First-principles data

At the r2SCAN level, ZrIr2Ni (P4/mmm) shows a unit-cell volume (Z = 1) of 58.82 Å³.